DFT results

At the a calculation of the electrons' pair interaction (RPA screening on LDA's bands) level, rhombohedral Sc3O2S2 (R-3m, #166) shows an electron-electron repulsion parameter μ of 0.38.